Simulation summary

Q: What does r2SCAN give for a (111) slab of cubic La3 O6 Tl1 (Ia$\bar{3}$, cubic)?
A: The surface semilocal ionisation energy is 5.20 eV and the surface semilocal electron affinity is 3.75 eV.

Task: estimate the r2SCAN+rVV10 result for a (010) slab of orthorhombic As4 Ho3 O16 Tl1 (Pmmn, orthorhombic) (remark: 4f levels left out).
Answer: surface semilocal ionisation energy 8.28 eV and surface semilocal electron affinity 5.29 eV

Q: What does r2SCAN give for the (010) surface of LaTaO4 (P2/c) (against: GaN)?
A: The surface semilocal ionisation energy is 7.12 eV and the surface semilocal electron affinity is 2.66 eV.

Task: estimate the r2SCAN+rVV10 result for the (0001) surface of InSiS3 (R-3).
Answer: surface semilocal ionisation energy 6.32 eV and surface semilocal electron affinity 4.61 eV

Task: estimate the r2SCAN+rVV10 result for the (011) surface of Zn2AsI (Pna21) (against: water).
Answer: surface semilocal ionisation energy 5.46 eV and surface semilocal electron affinity 3.60 eV

Task: estimate the r2SCAN+rVV10 result for the (110) surface of AgMg2AlS4 (Pmn21).
Answer: surface semilocal ionisation energy 6.38 eV and surface semilocal electron affinity 3.23 eV